| Compound | Space group | Method | Result |
|---|---|---|---|
| CsNS3 | R3m, no. 160 | r2SCAN+SOC | theoretical E_gap 0.0 eV |
| Pd2Cl5F3 | Cm, no. 8 | HSE06 | atomic volume 20 A^3/atom |
| SnF4 | Cmmm, no. 65 | r2SCAN+rVV10 | B/G 1.48; longitudinal speed of sound 3.88 km/s; shear sound velocity 2.31 km/s; mean sound speed 2.56 km/s; Debye temperature TD 328 K; minimum phonon thermal conductivity 0.87 W/m·K |
| C16H8F6O2 | P21/c, no. 14 | r2SCAN+rVV10 shifted to the HSE06 gap | direct optical absorption onset E_onset at 1 μm⁻¹ 3.59 eV; theoretical onset–gap separation (E_onset − E_gap) 0.49 eV; direct optical absorption onset E_onset at 10 μm⁻¹ 3.59 eV; direct absorption coefficient at 589 nm 0.00 per μm; photovoltaic efficiency limit of a 0.5 μm film from direct optical transitions 0.8 % |
| CdS (10-10)–Er interface | - | r2SCAN | specific interface energy γi -4.26 J/m^2 |
| MgBaB2O5 | P21/c, no. 14 | r2SCAN | hole effective mass along [010] 4.8 m_e; effective hole mass along a direction tilted 4° from the normal to the a–b plane 16 m_e; hole effective mass mh* at 4° from [100] 38 m_e |
| La6ReO12 | R-3 | HSE06 | theoretical lowest direct bandgap 1.65 eV |
| Y4Cu2AuSb8 | I-42m | r2SCAN | Y 4d PDOS at EF (states/eV/Y atom) 0.24; Cu 3d PDOS at EF (states/eV/Cu atom) 0.089; Au 5d PDOS at EF (states/eV/Au atom) 0.080; Sb 5s PDOS at EF (states/eV/Sb atom) 0.026; Sb 5p PDOS at EF (states/eV/Sb atom) 0.33 |